Compound; Space group; Method; N(EF) [per eV per atom]
Al3Cu2NiTiSc2; Amm2, No. 38; r2SCAN; 0.49
MgFe5Rh6; Immm; r2SCAN; 0.53